Calculated properties

BeZnS<sub>2</sub> [P-4m2, tetragonal] by PBE (remark: doubtful) → electron effective mass m* 0.43 m_e